NiZr/a-Al2O3 stack
functional: DFT (r2SCAN)
remark: a learned potential made the glass; this method failed a lab check: effective work function on HfO₂
effective metal work function: 3.746 eV

Cs4Ag2SbP (Amm2)
functional: r²SCAN+rVV10
mean atoms-in-molecules (AIM) charge on Cs: 0.70 e
mean atoms-in-molecules (AIM) charge on Ag: -0.27 e
mean atoms-in-molecules (AIM) charge on Sb: -1.06 e
mean atoms-in-molecules (AIM) charge on P: -1.18 e

orthorhombic TiNb2Ir (Ama2, orthorhombic)
functional: DFT (r2SCAN)
remark: metallic, and in good metals electrons carry most of the heat
bulk modulus divided by modulus of rigidity: 2.32
longitudinal wave velocity: 5.66 km s⁻¹
speed of sound (transverse waves): 2.96 km s⁻¹
average sound velocity: 3.31 km s⁻¹
Debye temperature (ΘD): 387 K
minimum lattice thermal conductivity κ_min: 0.99 W/(m K)

Ga2Al2P3As (P1), neutral Ga-on-P antisite (site 6 of 6), 32-atom cell
functional: mTASK
remark: doubtful: the moment doesn't fit the electron count, so bands are partly filled on this k-mesh
net μ_spin per cell: 1.333 μB
maximum atom-resolved spin moment: 0.286 μB